Simulation summary

Q: What does r2SCAN+U give for Ni$_3$Cu$_2$Na$_5$O$_{10}$ in C2/m, no. 12?
A: The ρ is 4.85 g cm⁻³ and the ΔE vs. competing phases is 27 meV atom⁻¹.

Q: What does optB86b-vdW give for TeSe$_2$ in C2, no. 5?
A: The ρ is 5.77 g cm⁻³ and the ΔE vs. competing phases is -9 meV atom⁻¹.